When Pt2Sb3Te [Pm, No. 6] is calculated with r2SCAN+rVV10, the volume of the unit cell (Z = 1) is 144.8 Å³ and the volume per atom is 24.14 Å³.

We ran rev-vdW-DF2 on Li2PbBr4 [C2/m, No. 12] and found that its volume of the unit cell is 411.4 Å³, its number of atoms in the cell is 14 and its volume per atom is 29.39 Å³.

We ran GGA-PBEsol on Ag4AlGa3Te8 [C2] and found that its volume of the unit cell is 955.1 Å³, its number of atoms in the cell is 32 and its volume per atom is 29.85 Å³.

We ran B3LYP on alpha-Ta5Si3 [I4/mcm] and found that its volume of the unit cell is 518.1 Å³ and its number of atoms in the cell is 32.

When In2Ge2ScGaTe6 [C2, No. 5] is calculated with MACE-MPA-0 (machine-learned potential), the volume of the unit cell (24 atoms) is 708.0 Å³.

We ran r²SCAN on Zr5Te4 [I4/m] and found that its volume of the unit cell is 457.8 Å³ and its number of atoms in the cell is 18.

We ran r²SCAN on LaRu2B2 [Fddd, No. 70] and found that its volume of the unit cell is 604.8 Å³ and its number of formula units Z is 8.

When EuRhSb [Pnma, No. 62] is calculated with r²SCAN, the volume of the unit cell is 271.1 Å³ and the number of formula units Z is 4.

We ran r2SCAN+rVV10 on Fr2PtH4 [I4/mmm, No. 139] and found that its volume of the unit cell is 343.6 Å³ and its number of atoms in the cell is 14.

When Ti3BO [Cmcm] is calculated with r²SCAN, the volume of the unit cell is 231.2 Å³ and the number of formula units Z is 4.

We ran SevenNet-l3i5 (machine-learned potential) on Pt4Bi7Sb [R3, No. 146] and found that its volume of the unit cell (hexagonal axes, Z = 3) is 941.6 Å³.

When Mg3ZnGe2O8 [R-3m, No. 166] is calculated with HSE, the volume of the unit cell (hexagonal axes) is 424.4 Å³ and the number of formula units Z is 3.